Simulation summary

orthorhombic scandium palladium silicide Sc₂PdSi (Amm2, #38) / DFT-r2SCAN / heat of formation: -0.86 eV/atom
rhombohedral SiP₂Se₆ (R3, #146) / r2SCAN+rVV10 / heat of formation: -0.20 eV/atom
tetragonal lanthanum iron gold carbide La₂FeAuC (P4/mmm, #123) / DFT-r2SCAN / heat of formation: -0.43 eV/atom
trigonal VMoSi₄C₆ (P3m1, #156) / DFT-HSE06 / heat of formation: 0.03 eV/atom
MgHg2Zn2S5 (Imm2) / PBEsol+D3(BJ) / heat of formation: -0.76 eV/atom
trigonal Nb₃Fe₈In intermetallic (P3m1, #156) / DFT-r2SCAN / heat of formation: -0.01 eV/atom
monoclinic hafnium palladium germanide HfPdGe (P2₁/m, #11) / DFT-r2SCAN / heat of formation: -0.86 eV/atom
tetragonal TaBe₁₂ intermetallic (I4/mmm, #139) / DFT-r2SCAN / heat of formation: -0.15 eV/atom
tetragonal DyBi₂O₄Cl (P4/mmm, #123) / DFT-r2SCAN / heat of formation: -2.25 eV/atom
hexagonal RbSrCO₃F (P6̄m2, #187) / DFT (LDA) / heat of formation: -2.77 eV/atom
tetragonal hafnium titanium germanide HfTiGe (I4/mmm, #139) / DFT-r2SCAN / heat of formation: -0.74 eV/atom
trigonal Hg₃Zn₅S₆Te₂ (P3m1, #156) / r2SCAN+rVV10+SOC / heat of formation: -0.58 eV/atom
tetragonal CdGeN₂ (I4̄2d, #122) / DFT-r2SCAN / heat of formation: -0.08 eV/atom
Zr3Sn (P63/mmc) / optB88-vdW (remark: doubtful: it includes the strain energy of another functional's geometry) / heat of formation: -0.34 eV/atom
hexagonal zirconium thallium carbide Zr₂TlC (P6₃/mmc, #194) / DFT-r2SCAN / heat of formation: -0.75 eV/atom
MnPd3As2 (P-1) / DFT-r2SCAN / heat of formation: -0.34 eV/atom
tetragonal WPd₉Zn₂ intermetallic (P4/mmm, #123) / DFT-PBEsol / heat of formation: -0.28 eV/atom
orthorhombic hafnium tungsten silicide HfWSi (Pnma, #62) / DFT-r2SCAN / heat of formation: -0.65 eV/atom
monoclinic cesium thallium bromide Cs₃TlBr₄ (P2/c, #13) / r2SCAN+rVV10 / heat of formation: -1.73 eV/atom
monoclinic strontium yttrium gallium sulfide SrYGaS₄ (P2₁/m, #11) / DFT-r2SCAN / heat of formation: -1.84 eV/atom
wurtzite-derived Zn₂PN₃ / revTPSS / heat of formation: -0.34 eV/atom
tetragonal sodium telluride NaTe₂ (I4/mmm, #139) / r2SCAN+rVV10 / heat of formation: -0.54 eV/atom
triclinic CuPuH₂Cl₈ (P1̄, #2) / r2SCAN+U+rVV10 / heat of formation: -1.21 eV/atom
CdIn2Se4 (I-42m) / r2SCAN+rVV10 / heat of formation: -0.71 eV/atom
monoclinic gadolinium yttrium oxide GdY₁₅O₂₄ (C2, #5) / DFT-r2SCAN / heat of formation: -3.86 eV/atom
AgPN2 (I-42d) / DFT-PBEsol (remark: doubtful: two programs disagree under PBEsol) / heat of formation: -0.19 eV/atom
triclinic CaFeV(P₂O₇)₂ (P1, #1) / r2SCAN+U / heat of formation: -2.56 eV/atom
orthorhombic Zr₂Fe intermetallic (Pnma, #62) / DFT-r2SCAN / heat of formation: 0.05 eV/atom
tetragonal TiCr₂Ni₉ intermetallic (P4/mmm, #123) / DFT-r2SCAN / heat of formation: -0.13 eV/atom
ZrRhPdAg (Pmmm) / SOGGA / heat of formation: -0.58 eV/atom
orthorhombic Cd₅SSe₃Te (Imm2, #44) / AM05 (remark: doubtful: it includes the strain energy of another functional's geometry) / heat of formation: -0.52 eV/atom
triclinic C₄H₅O₃F₃ (P1̄, #2) / r2SCAN+rVV10 / heat of formation: -0.99 eV/atom